Calculated properties

tetragonal GaRuSc2 in No. 123; r²SCAN; worst-axis ρ0λ 15.2 ×10⁻¹⁶ Ω m²
orthorhombic N3VZn2 in No. 36, point defect Va_{N}, Wyckoff position 8b at (0.15, 0.18, 0.39); r²SCAN with HSE06 band edges; (2+/3+) level relative to the valence band maximum 0.14 eV; (2+/3+) level's depth below the conduction band minimum 2.20 eV; (+/2+) level relative to the valence band maximum 0.80 eV; (+/2+) level's depth below the conduction band minimum 1.55 eV; (0/+) level relative to the valence band maximum 1.75 eV; (0/+) level's depth below the conduction band minimum 0.60 eV
rhombohedral KNdS2 in No. 166, point defect Zr_{Nd}, growth conditions giving the lowest defect formation energy; r²SCAN+rVV10 with HSE06 band edges (remark: further charges may be stable); E_f(q = +1, EF = E_VBM) -2.20 eV; E_f(q = 0, EF = E_VBM) 0.33 eV; E_f(q = -1, EF = E_VBM) 3.68 eV
tetragonal Br2Na2OTl2 in No. 139; r²SCAN+rVV10 shifted to the HSE06 gap; refractive index perpendicular to the c axis at 589 nm 2.15; index of refraction along c at a wavelength of 589 nm 2.27
tetragonal Fe2N2Ti3 in No. 139; r²SCAN; atomic volume 10.9 Å³ per atom
trigonal IrO6SrTe in No. 163; r²SCAN; mh* (ab plane) 3.4 m₀
rhombohedral In2MgSe4 in No. 166; r²SCAN+rVV10; avg. on-site spring constant k of Mg 72 N/m; avg. on-site spring constant k of In 141 N/m; avg. on-site spring constant k of Se 112 N/m
Ag(111) contact to ML PtSe2; r²SCAN+rVV10; work of separation without relaxation 0.886 J/m^2; monolayer–substrate separation 2.563 Å; WF of the contact 4.413 eV
cubic Ba3GeO in No. 221; r²SCAN+rVV10; shear elastic modulus 29.0 GPa; elastic modulus (E) 71.4 GPa; Poisson ratio (ν) 0.23; ρ_calc 5.45 g/cm3; bulk modulus B 44.3 GPa; universal elastic anisotropy index 0.07
orthorhombic BCFe2Y2 in No. 74; PET-OMat-S (machine-learned potential); atomic volume 15.5 Å³ per atom
monoclinic Al2Cs2F2O3 in No. 12; r²SCAN; Bader volume averaged over Cs sites 34.4 Å3; Bader volume averaged over Al sites 3.5 Å3; Bader volume averaged over O sites 18.4 Å3; Bader volume averaged over F sites 17.9 Å3
spinel In2NiO4, ferromagnetic (001) planes stacked antiferromagnetically; r²SCAN (remark: doubtful); E − E(FM start) 9.92 meV per Ni atom
monoclinic LiSSeTl in No. 9; TASK; harmonic mean of the directional hole effective masses 0.586 m₀
tetragonal BrF2I3K2 in No. 107; r²SCAN; atomic volume 32.3 Å³ per atom
monoclinic GeKSe3Y in No. 11; r²SCAN+rVV10; effective mass of holes in the b direction 0.39 m₀; hole mass mh at 3 degrees from [101] 1.2 m₀; hole mass mh at 11 degrees from [10−1] 12 m₀
ZrSi2O6 in C2/c, holes; r²SCAN+SOC; Seebeck coefficient at 600 K and a carrier concentration of 1e+18 cm⁻³ 801 uV/K; Seebeck coefficient at 600 K and a carrier concentration of 1e+19 cm⁻³ 603 uV/K; Seebeck coefficient at 600 K and a carrier concentration of 1e+20 cm⁻³ 405 uV/K; Seebeck coefficient at 600 K and a carrier concentration of 1e+21 cm⁻³ 210 uV/K